compound; symmetry; system; theory; result
Cu2MnI4; #121; (211) face; r²SCAN; surface energy σ 0.16 J/m^2
Pb2Cu4CdZnSe8; P-42m; -; r²SCAN; "modulus of rigidity (G) 19 GPa; Young's modulus 52 GPa"